Compound & Symmetry & Theory & Energy separation between the two highest valence bands [eV] \\
\hline
monoclinic CeAc2UO8 & P2/m & r2SCAN & 0.08 \\
triclinic Tl2BeSnF6 & P1 & r2SCAN & 1.07 \\
BaLuHO2 & P3221 & r2SCAN & 0.27 \\
monoclinic NaBeInCl4 & P21/m & r2SCAN+rVV10 & 0.00 \\
rhombohedral K2TlScCl6 & R3 & r2SCAN+rVV10 & 0.82 \\
Rh2O3(II)-type indium sesquioxide & - & r2SCAN & 0.00 \\
KLiHgSe2 & C2/m & r2SCAN+rVV10 & 0.00 \\
monoclinic La2HgO4 & C2/m & r2SCAN & 0.01 \\